Computed values

BiCuS (space group Pnma); r2SCAN; unit cell volume (12 atoms) 286.6 Å³
TiTa2C3 (space group I4/mmm, No. 139); PBEsol; unit cell volume (12 atoms) 127.9 Å³
ZnPtMo (space group P4mm, No. 99); PET-OMAD-S (machine-learned potential); unit cell volume 86.91 Å³; number of atoms in the cell 6
GaAlB2N4 (space group Amm2); SevenNet-l3i5+D3(BJ) (machine-learned potential); unit cell volume (16 atoms) 131.9 Å³; volume per atom 8.242 Å³
Li3YP2 (space group P-3m1); mBEEF; unit cell volume 94.50 Å³; number of formula units Z 1; volume per atom 15.75 Å³
RbHgH3 (space group Pm-3m); PET-MAD-S 1.6 (machine-learned potential); unit cell volume (Z = 1) 70.63 Å³
hR24-WB3 (space group R-3m); HSE06; unit cell volume (hexagonal axes, Z = 6) 217.6 Å³
SnSe2 (space group I-42d, No. 122); AM05; unit cell volume (Z = 4) 400.2 Å³
OsCs2BrCl5 (space group I4mm, No. 107); r2SCAN+rVV10; unit cell volume 532.8 Å³; number of atoms in the cell 18
BAlN2 (space group R3m); LDA; unit cell volume (hexagonal axes) 190.4 Å³; number of formula units Z 6
Ga2SrS4 (space group I422, No. 97); r2SCAN; unit cell volume (Z = 2) 333.1 Å³; volume per atom 23.79 Å³
K2AuBr4 (space group P4/mmm); HSEsol; unit cell volume (Z = 1) 232.9 Å³
SnCdK2S4 (space group Pc, No. 7); r2SCAN; unit cell volume 459.5 Å³; number of atoms in the cell 16; volume per atom 28.72 Å³
CrMo2N (space group P63/mmc, No. 194); PBEsol; unit cell volume (8 atoms) 97.25 Å³; volume per atom 12.16 Å³
TiGa2MgO6 (space group P-1, No. 2); r2SCAN+rVV10; unit cell volume 215.8 Å³; number of atoms in the cell 20
PbTl2Se2 (space group P-3m1, No. 164); HSE06+D3; unit cell volume (Z = 1) 149.0 Å³; volume per atom 29.80 Å³
SnInAg8Au2 (space group P-1, No. 2); PBEsol; unit cell volume 210.1 Å³; number of formula units Z 1
FeNaO2 (space group P3121, No. 152); r2SCAN+U; unit cell volume (Z = 3) 160.1 Å³
TiZrCaSrO6 (space group I-4, No. 82); LDA; unit cell volume 239.6 Å³; number of formula units Z 2
AgCo (space group P-6m2, No. 187); LDA; unit cell volume (2 atoms) 26.53 Å³
V3P2O8 (space group Cmce, No. 64); r2SCAN+U; unit cell volume 538.2 Å³; number of formula units Z 4; volume per atom 10.35 Å³
rhombohedral Sb2Se3 (space group R-3m); r2SCAN+rVV10; unit cell volume (hexagonal axes) 407.7 Å³; number of formula units Z 3
Sn11RuO24 (space group Pmmm); HSEsol; unit cell volume (36 atoms) 419.4 Å³
Ca3H5Br (space group Cmcm, No. 63); r2SCAN; unit cell volume 508.7 Å³; number of formula units Z 4; volume per atom 14.13 Å³